DFT results

formula & symmetry & theory & remark & result \\
\hline
Pt$_2$CrMg & P4/mmm & r2SCAN meta-GGA & - & net magnetic moment 0.00 μB/formula unit \\
Rb3PdH5 & P4/mbm & DFT (PBE) & - & net magnetic moment per f.u. 0.00 μB \\
CsCl-type neptunium monoarsenide & - & OFR2 & - & net moment per formula unit 3.92 μB \\
YInP$_2$O$_8$ & I$\bar{4}$m2 & r2SCAN meta-GGA & - & total magnetic moment 0.00 μB/formula unit \\
VMoO5 & P4/n & optB86b-vdW & in its own antiferromagnetic order & total magnetic moment 0.00 μB per formula unit \\
FeBiCl & Pmn21 & DFT (PBEsol) & another spin order may be lower & net magnetic moment per f.u. 2.66 μB \\
Mg$_6$Ca$_7$ & P6/mmm & r2SCAN meta-GGA & - & magnetic moment 0.00 μB/formula unit \\
PbHgMg & P4mm & r2SCAN meta-GGA & - & magnetic moment 0.00 μB/formula unit \\
BaY3Te4 & R-3m & r2SCAN+rVV10 & - & total spin moment 0.00 μB/formula unit \\
PtNiFe$_8$Mn$_4$ & C2 & DFT (PBEsol) & doubtful; another spin order may be lower & magnetic moment per formula unit 7.66 μB \\
Ni$_3$Si$_4$ & Pnma & r2SCAN meta-GGA & - & total magnetic moment 0.00 μB per formula unit \\
dichromium triselenide & P$\bar{3}$1c & r2SCAN meta-GGA & - & total spin moment 6.0 μB/formula unit \\